Simulation summary

At the r²SCAN+U level, TlCoPuCl6 [Cc] shows a net spin moment of 0.0 Bohr magnetons per atom.
According to r2SCAN, Ag3SiS4 [I-42m] has an average Bader charge of Ag of 0.49 e, an average Bader charge of Si of 2.68 e and an average Bader charge of S of -1.04 e.
At the PET-OMat-S (machine-learned potential) level, SbGaS2Se [Cm] shows an E_f of -0.3 eV/atom.
At the PET-OMat-S (machine-learned potential) level, B substituting for C (next to 3 V and 3 Zr) in Zr3VIn2C2 [P3m1] (1 in 8) shows an energy of substitution of 0.6 eV.
According to r2SCAN, Sr3MgSi2O8 [P-3m1] (remark: has imaginary modes) has a high-frequency dielectric constant ε∞ of 3.07, an index of refraction of 1.75, a n_max − n_min of 0.043, an electronic zero-frequency reflectivity R(0) of 0.075, an electronic polarizability αe of 17.4 Å³ per formula unit and a max. polar LO freq. of 1117 cm-1.
According to r²SCAN+rVV10 with HSE06 band edges, Mg on In's site in BaIn2Se4 [Fddd] (site 32h at 0.09 0.3 0.25) (remark: further charges may be stable) has a full width at half maximum of the emission band at 300 K for electron capture at charge 0 of 0.44 eV.
According to r²SCAN with HSE06 band edges, the Sn self-interstitial in NASICON-type NaSn2(PO4)3 [R-3c] (in the growth that favours it most) (remark: further charges may be stable) has a formation energy in the +4 charge state with the Fermi level at the valence band maximum of -4.98 eV, a formation energy in the +3 charge state with the Fermi level at the valence band maximum of -4.28 eV, a formation energy in the 0 charge state with the Fermi level at the valence band maximum of 3.15 eV and a formation energy in the -1 charge state with the Fermi level at the valence band maximum of 7.89 eV.
At the r2SCAN level, a neutral S vacancy in Dy4HgS2 [Cmcm] (S-rich) shows an E_f of 5.0 eV.